LaAgF4 (space group P4/mmm) / DFT (PBEsol) / cell volume per atom: 15.6 Å3/atom
Sr2AgZn (space group Fm-3m) / r2SCAN meta-GGA / imaginary part of the dielectric constant due to interband transitions at 0.5 eV: 41 / imaginary part of the dielectric constant due to interband transitions at 0.75 eV: 21 / imaginary part of the dielectric constant due to interband transitions at 1 eV: 8.7 / imaginary part of the dielectric constant due to interband transitions at 1.25 eV: 5.4 / imaginary part of the dielectric constant due to interband transitions at 1.5 eV: 4.7 / imaginary part of the dielectric constant due to interband transitions at 2 eV: 4.4
monoclinic PtP₂S₆ (space group C2), positive charge carriers (holes) / r²SCAN + SOC (remark: The undoped crystal's own electrons and holes change the coefficient by 10 μV/K or more up to 10¹⁸ per cm³ at 900 K, and the second set's often at heavier doping and lower temperature too. Those values hang on the gap, and on giving electrons and holes the same relaxation time. r2SCAN usually makes a gap too narrow. HSE06 gives these bands a gap of 1.85 eV) / Seebeck coefficient (1e+18 cm⁻³ doping, 600 K): 709 μV/K / Seebeck coefficient (1e+19 cm⁻³ doping, 600 K): 511 μV/K / Seebeck coefficient (1e+20 cm⁻³ doping, 600 K): 319 μV/K / Seebeck coefficient (1e+21 cm⁻³ doping, 600 K): 156 μV/K
triclinic InPO₄·H₂O (space group P1̄) / r2SCAN meta-GGA / formation energy from the elements: -1.86 eV per atom
film of ZrTe₃(001) on SnS₂(0001) / r²SCAN+rVV10 with HSE06 band edges (remark: this method failed a lab check: a barrier's change between two metals on one substrate) / ΦBn: 0.28 eV / ΦBp: 2.00 eV
monoclinic Ga₂Ca₃N₄ (space group C2/c), positive charge carriers (holes) / HSE06 + SOC / peak relaxation-time-normalized power factor at 600 K with S at least 100 μV K⁻¹ in absolute value: 15 ×10¹⁰ W/(m K² s)
orthorhombic Zn₃Ba₂ (space group Cmcm) / r2SCAN meta-GGA / barium 5p occupation number per atom: 6.0 / band center ε_5p − EF of occupied Ba states: -14.20 eV / zinc 3d occupation number per atom: 10 / band center ε_3d − EF of occupied Zn states: -7.38 eV
tetragonal In₆Cu₄Y (space group I4̄2m) / r2SCAN meta-GGA / yttrium 4d occupation number per atom: 2.2 / band center ε_4d − EF of occupied Y states: -2.27 eV / copper 3d occupation number per atom: 9.7 / band center ε_3d − EF of occupied Cu states: -3.86 eV / indium 5s occupation number per atom: 1.2 / band center ε_5s − EF of occupied In states: -5.88 eV
LaRhPdSbAs (space group P4/nmm) / r2SCAN meta-GGA / electric field gradient Vzz at La: 3.46 ×10²¹ V/m² / quadrupole asymmetry parameter for lanthanum: 0.00 / magnitude of e²qQ/h at the La site: 17.2 MHz / position of the highest-frequency peak in the lanthanum NQR spectrum: 3.69 MHz / electric field gradient Vzz at Rh: -3.76 ×10²¹ V/m² / quadrupole asymmetry parameter for rhodium: 0.00
Ti2I3Br3 (space group P-62m) / r²SCAN+U+rVV10 shifted to the HSE06 gap / calculated absorption threshold measured from the band-gap energy: 0.11 eV / optical absorption edge at 10 μm⁻¹ (direct transitions only): 2.81 eV / coefficient of direct absorption for 589 nm light: 0.00 per μm / ideal solar cell efficiency for a 0.5 μm thick absorber with direct absorption only: 13.0 %
melt-quenched amorphous TiO₂-Ta₂O₅ (molar ratio 69.3:30.7) / r²SCAN+rVV10 (remark: a learned potential made the glass) / mass density: 5.881 g/cm3 / E: 106.394 GPa / mean cationic coordination number ⟨CN⟩: 5.600 / mean bond length ⟨d⟩: 1.948 Å / formation energy: -3.148 eV per atom
melt-quenched amorphous Si₀.₂₃B₀.₄₂N₀.₁₂H₀.₂₃ (1.703 g/cc) / r²SCAN+rVV10 (remark: a learned potential made the glass; this method failed its lab check; its conductivities tend to be low) / thermal conductivity at 100 K from Allen-Feldman theory: 0.278 W/m·K / thermal conductivity at 150 K from Allen-Feldman theory: 0.382 W/m·K / thermal conductivity at 200 K from Allen-Feldman theory: 0.451 W/m·K / thermal conductivity at 250 K from Allen-Feldman theory: 0.499 W/m·K / thermal conductivity at 400 K from Allen-Feldman theory: 0.577 W/m·K / thermal conductivity at 500 K from Allen-Feldman theory: 0.603 W/m·K
tetragonal AlZn₄Ag₃Sr₂ (space group P4̄m2) / r2SCAN meta-GGA / imaginary part of the dielectric constant due to interband transitions at 0.5 eV: 93 / imaginary part of the dielectric constant due to interband transitions at 0.75 eV: 49 / imaginary part of the dielectric constant due to interband transitions at 1 eV: 38 / imaginary part of the dielectric constant due to interband transitions at 1.25 eV: 29 / imaginary part of the dielectric constant due to interband transitions at 1.5 eV: 21 / imaginary part of the dielectric constant due to interband transitions at 2 eV: 13
orthorhombic CuO₂F (space group Pmn2₁) / r²SCAN shifted to the HSE06 gap / long-wavelength refractive index: 3.46 / electronic contribution to the dielectric constant: 12.0 / index of refraction at 589 nm: 2.50 / double refraction at long wavelengths: 0.143 / birefringence Δn at 589 nm: 1.442 / optical absorption edge at 1 μm⁻¹ (direct transitions only): 1.34 eV
trigonal Cu₂Mg₂Ba₃P₄ (space group P3̄m1) / r2SCAN meta-GGA / density of states effective mass for electrons: 2.0 m_e / effective density of states in the conduction band at 300 K: 7.1e+19 cm⁻³ / splitting between the lowest and second-lowest conduction bands: 0.19 eV / hole effective mass: 0.39 m_e / m*_DOS,h: 1.0 m_e / Nv at 300 K: 2.6e+19 cm⁻³
monoclinic La₂SiO₅ (space group P2₁/c), H interstitial defect / HSE06 hybrid DFT (remark: further charges may be stable) / (-1/+1) transition level above the valence band: 3.98 eV / (-1/+1) transition level below the conduction band: 2.25 eV
C8H10Mn3N8O10 (space group P21/c) / r²SCAN+rVV10 / C44: 15.7 GPa / C55: 26.7 GPa / C66: 24.5 GPa / C15: 23.9 GPa / C25: 8.9 GPa / C35: 21.5 GPa
monoclinic NpInI₆ (space group C2) / r²SCAN+rVV10 / crystal binding energy relative to isolated atoms: 3.02 eV per atom / ρ: 5.46 g/cm3 / DFT+SOC formation energy: -0.941 eV per atom
tetragonal NiBa₂ (space group P4₂/mnm) / r2SCAN meta-GGA / formation energy from the elements: 0.09 eV per atom
monoclinic Al₃Fe₂Si₃ (space group P2₁/c) / r2SCAN meta-GGA / C11: 289 GPa / C12: 105 GPa / C13: 78.8 GPa / C22: 248 GPa / C23: 86.3 GPa / C33: 345 GPa
monoclinic Rh₂PbLi₂O₆ (space group C2/m) / r²SCAN shifted to the HSE06 gap / long-wavelength refractive index: 2.54 / electronic contribution to the dielectric constant: 6.44 / index of refraction at 589 nm: 2.85 / double refraction at long wavelengths: 0.638 / birefringence Δn at 589 nm: 0.964 / optical absorption edge at 1 μm⁻¹ (direct transitions only): 2.68 eV
tetragonal Ga₂Al₄P₃Bi₃ (space group P4̄m2) / DFT (PBEsol) / lowest zone-centre optic mode frequency (negative when imaginary): 32.05 1/cm / isotropic average of the lattice thermal conductivity tensor at 300 K: 10.69 W/m·K / κL (⊥ c, 300 K): 12.78 W/m·K / c-axis κ_lat at 300 K: 6.509 W/m·K / isotropic average of the lattice thermal conductivity tensor at 300 K in the absence of isotopic disorder: 10.73 W/m·K
rhombohedral Ba₂AsBr (space group R3̄m) / r2SCAN meta-GGA / formation energy from the elements: -1.89 eV per atom
LiV2O5 (space group Pnma) / r²SCAN+U / E_hull: 20 meV atom⁻¹ / ρ: 3.39 g/cm3
monoclinic MgGeSiO₅ (space group C2/c) / r²SCAN + SOC / spin-orbit-induced spin splitting in the valence band: 0.00 meV / spin-splitting parameter α of the valence band: 0.00 eV Å / conduction-electron spin splitting: 0.00 meV / linear spin-splitting coefficient of the conduction band: 0.00 eV Å
Hf3AuIn2 (space group P4/mmm) / r2SCAN meta-GGA / G-modulus: 59.0 GPa / E: 152 GPa / Poisson's coefficient ν: 0.29 / ρ: 13 g/cm3 / bulk modulus under hydrostatic loading: 119 GPa / universal anisotropy: 0.39
SrP3 (space group C2/m), holes / r²SCAN + SOC (remark: The undoped crystal's own electrons and holes change the coefficient by 10 μV/K or more up to 10¹⁸ per cm³ at 600 K and up to 10¹⁹ at 900 K, and the second set's often at heavier doping and lower temperature too. Those values, of which some even have their sign reversed, hang on the gap, and on giving electrons and holes the same relaxation time. r2SCAN usually makes a gap too narrow. HSE06 gives these bands a gap of 0.96 eV) / maximum PF/τ at 300 K: 14 ×10¹⁰ W/(m K² s) / maximum PF/τ at 600 K: 26 ×10¹⁰ W/(m K² s) / maximum PF/τ at 900 K: 32 ×10¹⁰ W/(m K² s)
orthorhombic Pt₅Rh₄Co (space group Pmmm) / r2SCAN meta-GGA / ρλ product along the least favorable axis: 17.9 ×10⁻¹⁶ Ω m²
zinc-blende CdSe (space group F4̄3m) / Boltzmann equation in r²SCAN / fraction of the phonon thermal conductivity carried by interband tunneling at 300 K (r2SCAN BTE): 2.00 % / max/min LTC anisotropy at 300 K (DFT-r2SCAN + BTE): 1.00 / lowest directional κL at 300 K (r2SCAN, phonon BTE): 8.27 W/m·K / r2SCAN BTE mode-averaged phonon linewidth normalized by frequency at 300 K: 2.80 % / average lattice thermal conductivity at 300 K (r2SCAN): 8.3 W/m·K [measured: CdSe (P63mc): thermal conductivity = 0.063 W/(cm K) (300 K)]
monoclinic FeNaF₄ (space group P2₁/c) / HSE06 hybrid DFT / calculated minimum direct band gap: 5.16 eV
Ag(111)/NiSi(111) junction / r²SCAN+rVV10 / work per unit area to separate the interface into two free surfaces: 2.40 J/m^2 / shortest nearest-neighbor distance across the interface: 2.45 Å / contact potential difference: 0.0903 eV
La2BiF11 (space group Ibam) / r2SCAN meta-GGA / Bi–F nearest-neighbor distance: 2.10 Å / La–F nearest-neighbor distance: 2.25 Å